DFT results

Q: What does r2SCAN+rVV10 give for Mo3B2(110) grown on HfS2(0001) (remark: this method failed a lab check: work of separation)?
A: The work of separation per unit area is 1.61 J m⁻².

Q: What does r2SCAN+rVV10 give for YIr2(110) grown on TiN(100)?
A: The work of separation per unit area is 2.66 J m⁻², the minimum distance across the interface d_min is 2.09 Å and the Φ(YIr2) − Φ(TiN) is 1.74 eV.

Task: estimate the r2SCAN+rVV10 result for TiAl3(101) grown on HfS2(0001) (remark: this method failed a lab check: work of separation).
Answer: work of separation per unit area 1.02 J m⁻²

Q: What does r2SCAN+rVV10 give for TiN(100) grown on YAlO3(001) (remark: this method failed a lab check: work of separation)?
A: The work of separation per unit area is 1.45 J m⁻².